{"compound": "HfTa3Ni2 intermetallic", "space_group": "Fmm2", "method": "r2SCAN", "volume of the conventional unit cell (24 atoms) [Å³]": 381.6}
{"compound": "GeIr2O6", "space_group": "P2/c", "method": "r2SCAN", "unit-cell volume (Z = 8) [Å³]": 734.4, "volume per atom [Å³]": 10.20}
{"compound": "actinium osmium nitride AcOsN3", "space_group": "Pm-3m", "method": "r2SCAN+rVV10", "unit cell volume [Å³]": 62.35, "number of atoms in the cell": 5}
{"compound": "cubic Cs3AlF6", "space_group": "Fm-3m", "method": "r2SCAN", "unit cell volume (40 atoms) [Å³]": 795.0}
{"compound": "ordered WS0.25Se1.75", "space_group": "P3m1", "method": "PBE+D3(BJ)", "unit cell volume (12 atoms) [Å³]": 234.0, "volume per atom [Å³]": 19.50}
{"compound": "PdInSn intermetallic", "space_group": "Cmmm", "method": "PBEsol", "unit cell volume (Z = 4) [Å³]": 254.2, "volume per atom [Å³]": 21.18}
{"compound": "AuPSe4", "space_group": "P-1", "method": "PET-OMat-S+D3(BJ) (machine-learned potential)", "conventional cell volume (Z = 2) [Å³]": 323.5}
{"compound": "ScRh2Ni intermetallic", "space_group": "P4/mmm", "method": "r2SCAN+rVV10", "cell volume (4 atoms) [Å³]": 55.48}